DFT results

Task: estimate the PBEsol+SOC result for rhombohedral CrMgF6 [R-3, no. 148].
Answer: net moment 2.00 μB/formula unit

Q: What does vdW-DF-C09 give for KCrF3 [I4/mcm] (remark: other calculations of this phase find no net moment)?
A: The total spin moment per formula unit is 4.0 μB.

Q: What does r2SCAN+rVV10 give for Cd2AsI [Pna21]?
A: The total spin moment per formula unit is 0.00 μB.

Q: What does MS1 give for tetragonal PdNiPt4Cr2 [I4/mmm, no. 139] (remark: another spin order may be lower)?
A: The magnetic moment is 7.19 μB per formula unit.